crystal	space group	method	remark	result
La2Pt9B6	P6/mmm	GGA-PBE	-	volume of the conventional unit cell (Z = 1) 266.1 Å³
Zn2Cd2TeSe3	Fmm2	GGA-PBE	-	unit cell volume 896.8 Å³; number of atoms in the cell 32
ZrSiGe2	P-4m2	GGA-PBE	-	cell volume V 102.2 Å³; number of atoms in the cell 4
C10H12Br2CuN4O2	P-1	BEEF-vdW	doubtful: it relaxed to a cell whose proportions differ from the given one's by over 8%	volume of the unit cell (Z = 1) 376.0 Å³
ThCa2SrS4	P6_3/mmc	r2SCAN+rVV10	-	cell volume (Z = 2) 382.7 Å³
In15IrSb16	I-4m2	r2SCAN+rVV10	-	cell volume V 2179 Å³; number of formula units Z 2; volume per atom 34.04 Å³
Sb3Se2S	P-3m1	vdW-DF-cx	-	unit cell volume 316.0 Å³; number of formula units Z 2
Pb2Na2O5	Cmcm	r²SCAN	-	cell volume V (36 atoms) 491.4 Å³
AlSr3Sb3	Pnma	r2SCAN+rVV10	-	unit-cell volume 932.1 Å³; number of formula units Z 4
PbHfGeSiO8	P-1	SCAN	-	unit-cell volume 129.4 Å³; number of atoms in the cell 12
NpPrCs2O6	Fm-3m	r²SCAN	-	unit cell volume 713.2 Å³; number of formula units Z 4
GePbC2	P3m1	r2SCAN+rVV10	-	conventional cell volume 243.5 Å³; number of formula units Z 4